Computed values

## NbNi2Al3 (P4/mmm), (110) surface, 8.1 Å film
DFT (PBEsol) results
density of electronic states g(E) within roughly 0.2 eV on either side of the Fermi level: 0.638 states/eV per atom

## RbAgSe (P-6m2)
hybrid DFT (HSE06) results
computed band gap: 1.00 eV

## CsV6Sn2Sb4 (C2/m)
r2SCAN+rVV10 results
crystal density: 6.29 g/cc
energy relative to the most stable decomposition products: 76 meV per atom
energy of cohesion: 3.97 eV atom⁻¹
density of states at the Fermi level: 0.49 per eV per atom

## Sc6SbAs2S3 (C2/m)
DFT (r2SCAN) results
average interband dielectric loss factor ε″ over the 800–2500 nm band: 8.2

## Ag3PS4 (Pmn21), (110) surface, ending in Ag over AgS2
DFT (r2SCAN) results
surface energy: 0.20 J m⁻²

## La4MgIn2 (R-3m)
DFT (r2SCAN) results
plasma frequency: 1.34 eV
root mean square (RMS) electron velocity on the Fermi surface: 1.98 ×10⁵ m/s
ρ0 × λ: 58.5 ×10⁻¹⁶ Ω m²
min. plasma freq.: 0.88 eV
ωp,max: 1.52 eV
product of bulk resistivity and mean free path (ρ0λ) along the optimal axis: 46.7 ×10⁻¹⁶ Ω m²

## YZrCo4 (F-43m)
DFT (r2SCAN) results
magnetic ordering (Curie) temperature: 449 K
mean-field ordering temperature: 786 K
ΘCW: 786 K
bandwidth of spin-wave excitations: 635 meV

## IrAsP (P21/c)
hybrid DFT (HSE06) results
computed Eg^dir: 1.76 eV
computed SOC-corrected band gap: 1.30 eV
computed min. direct gap (incl. SOC): 1.73 eV

## Sr2Al6O11 (Pnnm), hydrogen in an interstitial position
r2SCAN with HSE06 band edges results
(+/-) charge transition level above the VBM: 3.77 eV
(+/-) charge transition level below the CBM: 2.17 eV

## MgHgTe2 (Pmn21), at a pressure of 3 GPa
PET-MAD-S 1.6 (machine-learned potential) results
lowest optical phonon frequency at Γ (imaginary shown as negative): 16.14 cm-1

## In3BiTe (010) surface (P21/m), slab thickness = 7.1 Å
vdW-DF-cx results
remark: doubtful: it includes the strain energy of another functional's geometry
surface energy: 0.40 J m⁻²

## La5Ru2Te2 (Cmce)
r2SCAN+rVV10 results
heat of formation: -0.91 eV atom⁻¹

## Rb2TeSe4 (C2/m)
r2SCAN+rVV10 results
net magnetic moment μ: 0.00 μB per atom

## Ca2MgS3 (100) surface (Immm), slab thickness = 11.6 Å
hybrid DFT (HSE06) results
computed band gap: 2.74 eV

## Li3TaO4 (P2/c), electrons
r2SCAN + spin-orbit coupling results
thermopower at 600 K for a doping level of 1e+18 cm⁻³: -738 μV/K
thermopower at 600 K for a doping level of 1e+19 cm⁻³: -540 μV/K
thermopower at 600 K for a doping level of 1e+20 cm⁻³: -346 μV/K
thermopower at 600 K for a doping level of 1e+21 cm⁻³: -168 μV/K

## CuTiTeO6 (C2/c)
r2SCAN+U results
minimum tellurium–oxygen bond distance d_min: 1.90 Å
minimum titanium–oxygen bond distance d_min: 1.90 Å
minimum copper–oxygen bond distance d_min: 1.99 Å

## La2Ir4SnSi3 (P-4m2)
DFT (r2SCAN) results
volume: 18.6 A^3/atom

## CsRbAg6Te4 (C2/m), +1.6% uniaxial strain along [001]
DFT (PBEsol) results
total energy per atom referenced to zero strain: 0.383 meV per atom
σ (uniaxial, tension positive): 0.216 GPa

## trigonal Fe3B7O13I boracite
r2SCAN+U results
elastic tensor component C11: 278 GPa
elastic tensor component C12: 88.5 GPa
elastic tensor component C13: 91.8 GPa
elastic tensor component C33: 253 GPa
elastic tensor component C44: 87.2 GPa
elastic tensor component C14: -10.6 GPa

## Tl2Hg2PdCl8 (C2/m)
r2SCAN+rVV10 results
upper limit of the phonon spectrum: 348 cm-1
highest zone-centre LO frequency: 347 cm-1
phonon band center: 130 cm-1
θD (from mean phonon frequency): 250 K
maximum phonon gap width Δω_max: 70 cm-1
zero-point energy: 24.2 meV per atom

## TlFe2Se2 (Cmcm)
DFT (r2SCAN) results
energy above hull (E_hull): 26 meV per atom
energy of cohesion: 3.66 eV atom⁻¹
crystal density: 7.22 g/cc
formation energy with SOC: -0.341 eV atom⁻¹

## Pt2Te3 on 4H-SiC(0001)
r2SCAN with HSE06 band edges results
remark: this method failed its lab check
Schottky barrier height for electrons: 0.92 eV
Schottky barrier height for holes: 2.21 eV

## NiVO3 (P-1), 600 K
r2SCAN+U results
lattice thermal conductivity along the a axis within a single 100 nm grain: 4.7 W/mK
intragrain lattice thermal conductivity along b for a grain size of 100 nm: 4.4 W/mK
phonon thermal conductivity in the c direction inside one 100 nm grain: 4.3 W/mK

## K2Li2USe4 (C2/m), 300 K
r2SCAN+rVV10 results
phonon frequency at which cumulative κ_lat reaches 50% of the total: 47 cm-1
phonon frequency at which cumulative κ_lat reaches 90% of the total: 114 cm-1

## Cd2HgZnS4 (Pm)
DFT (r2SCAN) results
lattice constant a: 6.675 Å
b: 4.064 Å
lattice parameter c: 7.086 Å
crystal density: 5.348 g/cc
average distance from each atom to its closest neighbor: 2.446 Å
β (conventional cell): 90.04 °

## Ba2Ca3Pt2 (C2/m)
DFT (r2SCAN) results
width of the energy range where the principal components of Re ε differ in sign: 0.00 eV
average interband dielectric loss factor ε″ over the 800–2500 nm band: 29

## Ba0.5Pb0.5TiO3/SrSn0.25Ti0.75O3 grown on GdScO3(001)
a dielectric-dependent hybrid + spin-orbit coupling results
remark: this method failed a lab check: barrier for electrons
conduction band offset ΔEc (positive if lower in Ba0.5Pb0.5TiO3): 0.256 eV

## BaIrAl2 (R-3m)
DFT (r2SCAN) results
plasma frequency: 4.78 eV
root mean square (RMS) electron velocity on the Fermi surface: 5.77 ×10⁵ m/s
ρ0 × λ: 14.4 ×10⁻¹⁶ Ω m²
min. plasma freq.: 1.85 eV
ωp,max: 5.70 eV
product of bulk resistivity and mean free path (ρ0λ) along the optimal axis: 10.6 ×10⁻¹⁶ Ω m²

## a-HfO2 with a TaSi3 overlayer
r2SCAN with HSE06 band edges results
remark: a learned potential made the glass; doubtful
Schottky barrier height for holes: 3.88 eV

## Sr2Pt3ZnAs4 (P-4m2)
DFT (r2SCAN) results
Sr 4d partial density of states at the Fermi level per eV per Sr atom: 0.14
Pt 5d partial density of states at the Fermi level per eV per Pt atom: 0.22
Zn 3d partial density of states at the Fermi level per eV per Zn atom: 0.007
As 4s partial density of states at the Fermi level per eV per As atom: 0.026
As 4p partial density of states at the Fermi level per eV per As atom: 0.25

## Nb5Mn4Ru (P4/mmm)
DFT (PBEsol) results
remark: doubtful: two programs disagree under PBEsol
refractive index at 589 nm: 4.849
589 nm extinction coefficient: 4.989

## LaNiCu2Al4 (R-3m)
DFT (r2SCAN) results
absorption cross section per unit volume of a small sphere in water from 400 to 700 nm: 16 μm²/μm³
absorption cross section per unit volume of a small sphere in water from 700 to 1350 nm: 7.1 μm²/μm³